Calculated properties

Q: What does DFT (r2SCAN) give for Cu2BeGeS4 in I-42m (remark: signs depend on the cell's orientation)?
A: The electro-optic coefficient r41 is -1.44 pm/V and the electro-optic coefficient r63 is -1.24 pm/V.

Task: estimate the DFT (r2SCAN) result for Ti4Se3S in P-6m2.
Answer: ρ 5.50 g/cm^3, formation energy with respect to competing phases 54 meV per atom, cohesive energy 4.97 eV/atom and Fermi-level density of states 0.62 per eV per atom